Crystal; Symmetry; Theory; Result
CuAt; F-43m; LDA; "unit-cell volume 233.9 Å³; number of formula units Z 4"
PtAg5; Cmmm; EAM (force field); "unit-cell volume 195.4 Å³; number of atoms in the cell 12"
C16H12FeN8; C2/c; r²SCAN+rVV10; "unit-cell volume 1585 Å³; number of atoms in the cell 148"
IrO2; Pa-3; r²SCAN; unit-cell volume (12 atoms) 116.3 Å³
AlBN2; Cm; optB88-vdW; unit-cell volume (Z = 2) 72.69 Å³
VO(OH); Pc; r²SCAN+U+rVV10; "unit-cell volume 65.84 Å³; number of atoms in the cell 8"
Ga2PSb; R3m; PBE; "unit-cell volume (hexagonal axes) 303.9 Å³; number of formula units Z 3"
Pt2ZnSi; P2_1/m; r²SCAN; "unit-cell volume 126.4 Å³; number of atoms in the cell 8"